We ran WC on CrSi2 (P4/mmm) (remark: not the ground state) and found that its volume of the conventional unit cell is 40.26 Å³ and its number of formula units Z is 1.
We ran r2SCAN meta-GGA on Y2N (R-3m) and found that its unit cell volume (hexagonal axes, Z = 3) is 188.7 Å³.
When NaGaCr2O8 (C2/m) is calculated with r2SCAN meta-GGA, the volume of the unit cell is 315.0 Å³ and the number of atoms in the cell is 24.
We ran PBE+D3(BJ) on WMoSe4 (Pmma) and found that its cell volume V is 237.6 Å³ and its number of atoms in the cell is 12.
We ran revPBE on ZrTi2PdSi4 (Pm) and found that its unit-cell volume is 130.1 Å³ and its number of atoms in the cell is 8.
When Ge2S3F2 (P2) is calculated with r2SCAN+rVV10, the volume of the unit cell is 1461 Å³ and the number of formula units Z is 10.
When W2CO (P3m1) is calculated with DFT (PBEsol), the unit cell volume is 47.96 Å³, the number of atoms in the cell is 4 and the volume per atom is 11.99 Å³.
When FrAcSe2 (R-3m) is calculated with r2SCAN+rVV10, the volume of the conventional unit cell (hexagonal axes, 12 atoms) is 469.3 Å³.
We ran r2SCAN+rVV10 on Na2NpI6 (R-3) and found that its unit-cell volume (hexagonal axes, 27 atoms) is 1062 Å³.
We ran DFT (PBE) on antiperovskite Co4N and found that its cell volume (5 atoms) is 51.98 Å³ and its volume per atom is 10.40 Å³.
When Ti4CoPd (P4/mmm) is calculated with SOGGA, the unit-cell volume is 87.21 Å³, the number of atoms in the cell is 6 and the volume per atom is 14.53 Å³.
We ran r2SCAN meta-GGA on Sc2Ni3IrSn4 (P-4m2) and found that its unit cell volume is 186.9 Å³ and its number of formula units Z is 1.
We ran HSE12 on Ti2Pd3Au4 (C2/m) and found that its volume of the conventional unit cell is 285.5 Å³, its number of formula units Z is 2 and its volume per atom is 15.86 Å³.
We ran TM on NbRuIr2 (P4/mmm) and found that its unit cell volume (Z = 1) is 58.38 Å³ and its volume per atom is 14.60 Å³.
When K2ZrTaN6 (Fm-3m) is calculated with MACE-MPA-0 (machine-learned potential), the unit cell volume is 637.7 Å³ and the number of atoms in the cell is 40.
We ran r2SCAN meta-GGA on Sc2SiGeO7 (Cm) and found that its volume of the unit cell (Z = 2) is 263.3 Å³.
We ran optPBE-vdW on Ti3VCo4 (P4/mmm) and found that its cell volume V is 104.1 Å³, its number of atoms in the cell is 8 and its volume per atom is 13.02 Å³.
We ran DFT (PBEsol) on TaNi9Sb2 (P4/mmm) and found that its cell volume V is 147.5 Å³ and its number of atoms in the cell is 12.
When W2Sn3SSe9 (P3m1) is calculated with r2SCAN+rVV10, the unit cell volume is 356.5 Å³, the number of formula units Z is 1 and the volume per atom is 23.76 Å³.
When BaVO2H (P4/mmm) is calculated with MACE-MPA-0 (machine-learned potential), the conventional cell volume is 66.12 Å³, the number of formula units Z is 1 and the volume per atom is 13.22 Å³.
We ran PBE+D3 on LaOBr (P4/nmm) and found that its cell volume (Z = 2) is 126.4 Å³.
We ran DFT (PBEsol) on Lu4Te2SeS (P2/m) and found that its cell volume V is 185.0 Å³ and its number of atoms in the cell is 8.
When RuMnPtNi (Pmmm) is calculated with SevenNet-0 (machine-learned potential), the unit-cell volume (Z = 1) is 52.75 Å³.
We ran r2SCAN meta-GGA on TiRh2Al2 (P4/mmm) and found that its unit-cell volume is 142.3 Å³, its number of atoms in the cell is 10 and its volume per atom is 14.23 Å³.
When La4Cs4Se3STe4 (R3m) is calculated with r2SCAN+D4, the conventional cell volume (hexagonal axes, 48 atoms) is 1876 Å³ and the volume per atom is 39.08 Å³.
We ran r2SCAN meta-GGA on CeIr2Si2 (P4/nmm) and found that its cell volume V is 170.4 Å³, its number of atoms in the cell is 10 and its volume per atom is 17.04 Å³.
When Ti4TaC5 (R-3m) is calculated with DFT (PBE), the volume of the unit cell (hexagonal axes, Z = 3) is 312.4 Å³.
When AuZn2Al (I-4m2) is calculated with TM, the cell volume is 119.8 Å³ and the number of atoms in the cell is 8.
When Ti5W4Al (P4/mmm) is calculated with DFT-LDA, the unit cell volume is 152.6 Å³ and the number of formula units Z is 1.
We ran vdW-DF-cx on Pb2ZrTiO6 (R3m) and found that its cell volume (hexagonal axes, 30 atoms) is 400.2 Å³.
We ran DFT (PBEsol) on NiGe (I4/mmm) and found that its unit-cell volume is 109.1 Å³ and its number of formula units Z is 4.
When In2Ga6Te3Se5 (P3m1) is calculated with SevenNet-0+D3(BJ) (machine-learned potential), the unit cell volume is 446.2 Å³ and the number of atoms in the cell is 16.